formula & symmetry & functional & Im(ñ) of the film at 248 nm & optical constant n of the film at a wavelength of 248 nm \\
\hline
cobaltite (cobalt sulfarsenide) & - & r²SCAN with the gap of HSE06, with independent particles & 2.78 & 2.69 \\
K$_4$Fe$_2$O$_5$ & P2$_1$/c & r²SCAN with the gap of HSE06, with independent particles & 0.36 & 2.34 \\